amorphous Si₃₅.₉Mg₄.₉O₂₄.₃N₃₄.₉ by r²SCAN+rVV10 (remark: a learned potential made the glass; this method failed its lab check; its conductivities tend to be low) => Allen-Feldman thermal conductivity at 300 K 1.22 W/(m K), thermal diffusivity at 300 K 0.590 mm²/s
amorphous Ta-Zr-O (cation ratio Ta:Zr = 72:28) by r²SCAN+rVV10 (remark: a learned potential made the glass; this method failed its lab check; its conductivities tend to be low) => Allen-Feldman thermal conductivity at 300 K 0.754 W/(m K), thermal diffusivity at 300 K 0.329 mm²/s
amorphous B:H (27 at.% H, 2.136 g/cm3) by r²SCAN+rVV10 (remark: a learned potential made the glass; the glass is under strong stress; the alloy has partly unmixed; this method failed its lab check; its conductivities tend to be low) => Allen-Feldman thermal conductivity at 300 K 1.11 W/(m K), thermal diffusivity at 300 K 0.430 mm²/s
amorphous antimony-sulfur (24 at.% Sb and 76 at.% S) by r²SCAN+rVV10 (remark: a learned potential made the glass; this method failed its lab check; its conductivities tend to be low) => Allen-Feldman thermal conductivity at 300 K 0.175 W/(m K), thermal diffusivity at 300 K 0.126 mm²/s
amorphous Te₂₂.₂O₆₆.₇Li₂.₈Nb₈.₃ by r²SCAN+rVV10 (remark: a learned potential made the glass; this method failed its lab check; its conductivities tend to be low) => Allen-Feldman thermal conductivity at 300 K 0.551 W/(m K), thermal diffusivity at 300 K 0.264 mm²/s
amorphous germanium-arsenic-tellurium-selenium (21 at.% Ge, 18 at.% As, 47 at.% Te and 14 at.% Se) by r²SCAN+rVV10 (remark: a learned potential made the glass; this method failed its lab check; its conductivities tend to be low) => Allen-Feldman thermal conductivity at 300 K 0.130 W/(m K), thermal diffusivity at 300 K 0.106 mm²/s
amorphous Al-Nb-Hf-O (cation ratio Al:Nb:Hf = 66:27:7) by r²SCAN+rVV10 (remark: a learned potential made the glass; this method failed its lab check; its conductivities tend to be low) => Allen-Feldman thermal conductivity at 300 K 1.13 W/(m K), thermal diffusivity at 300 K 0.457 mm²/s
amorphous Ti51Al31Nb18 oxide by r²SCAN+rVV10 (remark: a learned potential made the glass; this method failed its lab check; its conductivities tend to be low) => Allen-Feldman thermal conductivity at 300 K 1.13 W/(m K), thermal diffusivity at 300 K 0.450 mm²/s
amorphous Si59Al30Zr11 oxide by r²SCAN+rVV10 (remark: a learned potential made the glass; the cells have voids; this method failed its lab check; its conductivities tend to be low) => Allen-Feldman thermal conductivity at 300 K 0.830 W/(m K), thermal diffusivity at 300 K 0.438 mm²/s
amorphous C54Si28N18 at 2.683 g/cm³ by r²SCAN+rVV10 (remark: a learned potential made the glass; the alloy has partly unmixed; this method failed its lab check; its conductivities tend to be low) => Allen-Feldman thermal conductivity at 300 K 1.32 W/(m K), thermal diffusivity at 300 K 0.670 mm²/s
amorphous Ta-Y-Si-O (cation ratio Ta:Y:Si = 52:37:11) by r²SCAN+rVV10 (remark: a learned potential made the glass; this method failed its lab check; its conductivities tend to be low) => Allen-Feldman thermal conductivity at 300 K 0.734 W/(m K), thermal diffusivity at 300 K 0.323 mm²/s
amorphous boron-carbon (47 at.% B and 53 at.% C, 2.710 g/cm3) by r²SCAN+rVV10 (remark: a learned potential made the glass; this method failed its lab check; its conductivities tend to be low) => Allen-Feldman thermal conductivity at 300 K 1.95 W/(m K), thermal diffusivity at 300 K 0.789 mm²/s